DFT results

[r²SCAN+rVV10] NbK₂I₄Br₂ [C2/m, No. 12]: hole mass (along b) = 4.6 m_e, hole mass (at 2° from the normal to the ab plane) = 4.7 m_e